Simulation summary

Calculations on PbLuAgS3 (Cmcm) with rev-vdW-DF2 yield a net magnetisation per formula unit of 0.00 μ_B.

With r²SCAN+rVV10, we obtain for Cs3RbHfO4 (Ima2) a net magnetisation per formula unit of 0.00 μ_B.

Calculations on As$_{4}$Hg$_{3}$O$_{12}$ (P-31m) with r²SCAN yield a net moment of 0.00 μB/formula unit.

With r²SCAN, we obtain for C$_{2}$ScW (I4$_{1}$/amd) a magnetic moment of 0.00 μB per formula unit.

With HSEsol, we obtain for Nb5Fe (P4/mmm) (remark: other calculations of this phase find no net moment) a magnetic moment per formula unit of 0.57 μB.

Calculations on B$_{2}$CoFe$_{3}$ (Fmm2) with PBE yield a magnetic moment of 6.70 μB per formula unit.

Calculations on Ba$_{3}$InZn (Pmc2$_{1}$) with r²SCAN (remark: the magnetic order is undecided) yield a total spin moment of 0.19 μB per formula unit.

Calculations on CaCdCr$_{4}$O$_{8}$ (Pmmn) with r²SCAN yield a net magnetic moment of 0.00 μB/formula unit.

Calculations on BaBeC$_{3}$ (P4/nmm) with r²SCAN+rVV10 yield a total magnetic moment of 0.00 μB per formula unit.

With r²SCAN, we obtain for BiRbTe$_{2}$ (R-3m) a magnetic moment of 0.00 μB/formula unit.

With r²SCAN+rVV10, we obtain for Cs2CrRhS4 (C2/c) a total magnetic moment of 0.00 μB per formula unit.

With PBEsol, we obtain for γ′-AlNi$_{3}$ (Pm-3m) a total magnetic moment of 0.69 μB per formula unit.